DFT results

VMo₆Cr (Cmmm, no. 65) by vdW-DF2 → density of states within about 0.2 eV of the Fermi level 0.686 states/eV per atom